Crystal	Space group	System	Functional	Remark	Result
CrPSe3S	C2/m	(11-1) surface, ending in Se over Se, P and Cr	r2SCAN+rVV10	-	half the trace of the surface stress tensor (tensile positive) 0.3 N/m
zinc antimonite (ZnSb<sub>2</sub>O<sub>4</sub>)	#135	substitutional tin impurity at the antimony site, in the growth that favours it most	r2SCAN with HSE06 band edges	-	formation energy at the VBM for charge state 0 1.65 eV; formation energy at the VBM for charge state -1 3.15 eV
CsRbSe3	Cmc21	-	r2SCAN+rVV10	-	hole mass parallel to the c-axis 2.0 m₀; a-axis hole effective mass 2.9 m₀; hole effective mass along the b axis 20 m₀
LiHgPd2F8	C2/m	-	r2SCAN	-	largest sphere-integrated spin magnetisation 0.31 μB
Mg2PtCu	P4/mmm	-	r2SCAN	-	spectral width of the indefinite-permittivity range 0.00 eV; avg. Im ε<sub>inter</sub> for λ from 800 to 2500 nm 34
cubic CrN(100) deposited on cubic GaAs(110)	-	-	r2SCAN+rVV10	-	work of separation W<sub>sep</sub> 0.73 J m⁻²; shortest nearest-neighbour distance across the interface 2.57 Å; potential step due to the interface dipole -0.65 eV
ZnFeAuSe3	Pmn21	-	r2SCAN+rVV10	-	volume 22.5 Å^3/atom
β-AlGaO<sub>3</sub>–β-(Al<sub>0.375</sub>Ga<sub>0.625</sub>)<sub>2</sub>O<sub>3</sub> heterointerface, coherently strained to (010)-oriented β-Al<sub>0.25</sub>Ga<sub>1.75</sub>O<sub>3</sub>	-	-	a dielectric-dependent hybrid + SOC	this method failed a lab check: barrier for holes	valence band offset E<sub>v</sub>(first layer) − E<sub>v</sub>(second layer) -0.024 eV